DFT results

1. CdTe$_2$Zn (Pmn2$_1$): r2SCAN+rVV10 (remark: doubtful: it includes the strain energy of another functional's geometry) alloy formation enthalpy from the P42/mnm parent compounds ZnTe and CdTe 5.950 meV per atom